Crystal	Space group	Method	Calculated energy gap of the non-polar reference [eV]
monoclinic NiS$_3$O$_9$	Cc	r²SCAN+U	2.32
monoclinic ZnTiSiO$_5$	Cc	r2SCAN	3.01
tetragonal ordered BaZr$_{0.25}$Ti$_{0.75}$O$_3$	I4mm	r2SCAN	2.42